Simulation summary

LiClO₄ (Pnma), p-type conduction / r²SCAN + SOC / thermopower S with 1e+18 carriers/cm³ at 300 K 719 μV K⁻¹ / thermopower S with 1e+19 carriers/cm³ at 300 K 521 μV K⁻¹ / thermopower S with 1e+20 carriers/cm³ at 300 K 324 μV K⁻¹ / thermopower S with 1e+21 carriers/cm³ at 300 K 140 μV K⁻¹
ZrVO₄F (C2/m), conduction-band electrons / HSE06 + SOC / thermopower S with 1e+18 carriers/cm³ at 300 K -558 μV K⁻¹ / thermopower S with 1e+19 carriers/cm³ at 300 K -361 μV K⁻¹ / thermopower S with 1e+20 carriers/cm³ at 300 K -175 μV K⁻¹ / thermopower S with 1e+21 carriers/cm³ at 300 K -50 μV K⁻¹
RbBS₂ (R3̄c), p-type conduction / HSE06 + SOC / thermopower S with 1e+18 carriers/cm³ at 300 K 561 μV K⁻¹ / thermopower S with 1e+19 carriers/cm³ at 300 K 364 μV K⁻¹ / thermopower S with 1e+20 carriers/cm³ at 300 K 177 μV K⁻¹ / thermopower S with 1e+21 carriers/cm³ at 300 K 39 μV K⁻¹
Ta2Co2AlSb (I-42d), holes / r²SCAN + SOC (remark: The undoped crystal's own electrons and holes change the coefficient by 10 μV/K or more up to 10¹⁹ per cm³ at 900 K, and the second set's often at heavier doping and lower temperature too. Those values hang on the gap, and on giving electrons and holes the same relaxation time. HSE06 gives these bands a gap of 1.31 eV) / thermopower S with 1e+18 carriers/cm³ at 300 K 541 μV K⁻¹ / thermopower S with 1e+19 carriers/cm³ at 300 K 346 μV K⁻¹ / thermopower S with 1e+20 carriers/cm³ at 300 K 179 μV K⁻¹ / thermopower S with 1e+21 carriers/cm³ at 300 K 108 μV K⁻¹
YbCd₂Sb₂ (P3̄m1), p-type conduction / r²SCAN + SOC (remark: The undoped crystal's own electrons and holes change the coefficient by 10 μV/K or more up to 10²¹ per cm³ at 300 K, up to 10²¹ at 600 K and up to 10²¹ at 900 K, and the second set's often at heavier doping and lower temperature too. Those values, of which some even have their sign reversed, hang on the overlap, and on giving electrons and holes the same relaxation time. r2SCAN can close a real gap) / thermopower S with 1e+18 carriers/cm³ at 300 K -46 μV K⁻¹ / thermopower S with 1e+19 carriers/cm³ at 300 K -46 μV K⁻¹ / thermopower S with 1e+20 carriers/cm³ at 300 K -46 μV K⁻¹ / thermopower S with 1e+21 carriers/cm³ at 300 K -52 μV K⁻¹
ZrSnO₃ (R3̄), conduction-band electrons / r²SCAN + SOC / thermopower S with 1e+18 carriers/cm³ at 300 K -717 μV K⁻¹ / thermopower S with 1e+19 carriers/cm³ at 300 K -519 μV K⁻¹ / thermopower S with 1e+20 carriers/cm³ at 300 K -321 μV K⁻¹ / thermopower S with 1e+21 carriers/cm³ at 300 K -126 μV K⁻¹
β-B₂O₃ (Cmc2₁), conduction-band electrons / r²SCAN + SOC / thermopower S with 1e+18 carriers/cm³ at 300 K -434 μV K⁻¹ / thermopower S with 1e+19 carriers/cm³ at 300 K -241 μV K⁻¹ / thermopower S with 1e+20 carriers/cm³ at 300 K -85 μV K⁻¹ / thermopower S with 1e+21 carriers/cm³ at 300 K -60 μV K⁻¹
BeF₂ (P6₂22), conduction-band electrons / r²SCAN + SOC / thermopower S with 1e+18 carriers/cm³ at 300 K -442 μV K⁻¹ / thermopower S with 1e+19 carriers/cm³ at 300 K -249 μV K⁻¹ / thermopower S with 1e+20 carriers/cm³ at 300 K -89 μV K⁻¹